Calculated properties

Sc3InY2N6 in P3m1
functional: DFT-r2SCAN
unit cell volume: 151.9 Å³
number of formula units Z: 1

B2 AlNi in Pm-3m
functional: PET-OMAD-S (machine-learned potential)
unit-cell volume (2 atoms): 23.47 Å³